{"compound": "ordered Mg0.8Cd0.2Te", "space_group": "P3m1", "system": "T/K = 300", "method": "r2SCAN+rVV10", "median heat-carrier MFP [nm]": 68, "median velocity of the phonons responsible for heat conduction [km/s]": 1.5, "κ-weighted median phonon relaxation time [ps]": 42}
{"compound": "Pd8AgTe2", "space_group": "Cm", "method": "r2SCAN", "density of states at the Fermi level with spin-orbit coupling [per eV per atom]": 0.52}
{"compound": "NaLi2AcP2", "space_group": "P-3m1", "method": "B1WC", "calculated band gap E_g [eV]": 1.60}
{"compound": "MoOBr2", "space_group": "C2/m", "system": "P = 6 GPa", "method": "rev-vdW-DF2", "calculated band gap E_g [eV]": 0.00}
{"compound": "La8P3Se4S", "space_group": "R-3m", "method": "r2SCAN+rVV10", "ħω_p (intraband, unscreened) [eV]": 3.67, "lowest principal unscreened plasma frequency [eV]": 3.35, "energy of the lowest-lying plasmon [eV]": 1.70, "transparency bandwidth above the plasmon resonance [eV]": 0.23, "solar-weighted absorptance of an optically thick sample [%]": 54, "fraction of daylight transmitted by a 10-nm-thick film [%]": 79}
{"compound": "MgPd14In", "space_group": "P4/mmm", "method": "r2SCAN", "mean atomic volume [Å^3/atom]": 15.2}
{"compound": "MgNiF4", "space_group": "Cmmm", "method": "r2SCAN+U", "energy above hull (E_hull) [meV/atom]": 2, "theoretical density [g/cc]": 4.00}
{"compound": "K2GeOS2", "space_group": "C2/m", "method": "r2SCAN+rVV10", "energy separation between the two highest valence bands [eV]": 0.02}
{"compound": "BiSeBr", "space_group": "Pnma", "method": "r2SCAN+rVV10", "average volume of bismuth atoms by Bader partitioning [Å³]": 24.3, "average volume of selenium atoms by Bader partitioning [Å³]": 29.9, "average volume of bromine atoms by Bader partitioning [Å³]": 35.1}
{"compound": "V3Cr2Mn", "space_group": "P4/mmm", "method": "r2SCAN+SOC", "anisotropy constant K [MJ/m³]": -0.10, "magnetocrystalline anisotropy energy [meV per magnetic atom]": -0.0082, "magnetic polarization J (spin only) [T]": 0.22}
{"compound": "BiSbTe3", "space_group": "R3m", "system": "substitutional lead on the bismuth site (Pb_Bi), growth conditions most conducive to defect formation", "method": "r2SCAN+rVV10 with HSE06 band edges", "formation energy (charge 0, Fermi level at VBM) [eV]": 0.32, "formation energy (charge -1, Fermi level at VBM) [eV]": 0.32}
{"compound": "ordered W0.5Mo0.5Te1.5Se0.5", "space_group": "P3m1", "method": "r2SCAN+rVV10", "W 5d PDOS per atom integrated over occupied states": 5.2, "tungsten 5d band centre (filled states only, valence band top at zero) [eV]": -2.47, "Mo 4d PDOS per atom integrated over occupied states": 5.3, "molybdenum 4d band centre (filled states only, valence band top at zero) [eV]": -2.82, "Te 5s PDOS per atom integrated over occupied states": 1.8, "tellurium 5s band centre (filled states only, valence band top at zero) [eV]": -11.42}